Simulation summary

When Pb2ZnPdLa (space group I-4m2) is calculated with optB88-vdW, the lowest optical-branch frequency at the BZ center (negative for an imaginary mode) is -58.24 cm-1. When Ti3Zn2MgO8 (space group C2/m) is calculated with r2SCAN+U, the formation energy is -2.79 eV atom⁻¹. We ran r2SCAN meta-GGA on the (01-18) facet of OsRe2W3Ti2 (space group R-3m) and found that its surface energy per unit area is 3.30 J/m^2. When Sn5S2Se3 (space group I4/mmm) is calculated with r2SCAN meta-GGA, the mass density is 5.672 g/cm3, the avg. NN distance rNN is 2.915 angstrom, the lattice parameter a is 4.202 angstrom, the c-axis length is 29.67 angstrom and the average of the 6 shortest interatomic distances from the Sn site is 2.970 angstrom. We ran r2SCAN meta-GGA on URh2Li2S6 (space group C2/m) and found that its hole effective mass along the b axis is 7.1 m0, its hole effective mass mh* at 4° from the (100) normal is 13 m0 and its hole effective mass at 4° from the c axis is 22 m0. When AlCa4Si3 (space group Pmm2) is calculated with r2SCAN meta-GGA, the elastic stiffness constant C44 is 33.3 GPa, the elastic stiffness constant C55 is 39.7 GPa and the elastic stiffness constant C66 is 48.1 GPa. We ran MACE-MPA-0 (machine-learned potential) on Mg2Pb5Se2Te5 (space group R3m) and found that its bulk modulus B0 is 42 GPa. We ran r2SCAN meta-GGA on ScRh3/6H-SiC(000-1) and found that its interface energy is 0.31 J/m^2.